Simulation summary

Compound & Symmetry & Method & Volume-normalised absorption cross-section of a small spherical particle in water over 400–700 nm [μm²/μm³] & Volume-normalised absorption cross-section of a small spherical particle in water over 700–1350 nm [μm²/μm³] \\
\hline
LaMg2Ga6 & Immm, #71 & r2SCAN meta-GGA & 9.6 & 3.3 \\
Sc4NiPt2 & R-3m, #166 & r2SCAN meta-GGA & 21 & 6.3 \\